Computed values

[DFT (r2SCAN)] Ba3Sr [P-6m2]: states at the Fermi level = 0.51 per eV per atom
[DFT (r2SCAN)] Pd8AlSn2 [Immm, No. 71]: states at the Fermi level = 0.29 per eV per atom
[DFT (r2SCAN)] AcPdPtO6 [P-31c, No. 163]: states at the Fermi level = 0.56 per eV per atom
[DFT (r2SCAN)] La3Au4Ge4 [C2/m, No. 12]: states at the Fermi level = 0.33 per eV per atom